First-principles data

[r2SCAN] NbNi₂ in I4/mmm: modulus of elasticity in shear = 72.4 GPa, Young's modulus = 196 GPa, lateral contraction ratio ν = 0.35, D_calc = 8.96 g/cm3, bulk modulus of elasticity = 217 GPa, universal elastic anisotropy index = 1.9
[r2SCAN+rVV10] ZrVSe4 in C2/m: modulus of elasticity in shear = 20.4 GPa, Young's modulus = 51.2 GPa, lateral contraction ratio ν = 0.26, D_calc = 5.49 g/cm3, bulk modulus of elasticity = 30.1 GPa, universal elastic anisotropy index = 2.1
[r2SCAN] SrSO₄ in Cmcm: modulus of elasticity in shear = 24.4 GPa, Young's modulus = 64.1 GPa, lateral contraction ratio ν = 0.31, D_calc = 3.50 g/cm3, bulk modulus of elasticity = 57.2 GPa, universal elastic anisotropy index = 4.5; vs experiment: SrSO4 (Pnma): bulk modulus 82 GPa; SrSO4 (celestite, Pnma): shear modulus 21.5 GPa (single crystal, 298 K, isotropic average), Poisson's ratio 0.38, density 3.9 g/cm³ (given as specific gravity)
[r2SCAN] Sc₄Pt₂Cu₃ in P3̄m1: modulus of elasticity in shear = 27.5 GPa, Young's modulus = 75.8 GPa, lateral contraction ratio ν = 0.38, D_calc = 8.21 g/cm3, bulk modulus of elasticity = 103 GPa, universal elastic anisotropy index = 1.4
[r2SCAN] VCo₂Ni in P4/mmm: modulus of elasticity in shear = 131 GPa, Young's modulus = 324 GPa, lateral contraction ratio ν = 0.24, D_calc = 8.68 g/cm3, universal elastic anisotropy index = 0.85
[r2SCAN] Cu₃Ti(PO₄)₄ in Pm: modulus of elasticity in shear = 28.0 GPa, Young's modulus = 69.6 GPa, lateral contraction ratio ν = 0.24, D_calc = 3.48 g/cm3, bulk modulus of elasticity = 37.5 GPa, universal elastic anisotropy index = 11
[r2SCAN] Co₃CuAl₄ in P4/mmm: modulus of elasticity in shear = 110 GPa, Young's modulus = 269 GPa, lateral contraction ratio ν = 0.23, D_calc = 6.14 g/cm3, bulk modulus of elasticity = 165 GPa, universal elastic anisotropy index = 0.63
[r2SCAN] Zr2Ni3CuGa2 in P3m1: modulus of elasticity in shear = 74.7 GPa, Young's modulus = 194 GPa, lateral contraction ratio ν = 0.30, D_calc = 8.00 g/cm3, bulk modulus of elasticity = 158 GPa, universal elastic anisotropy index = 0.07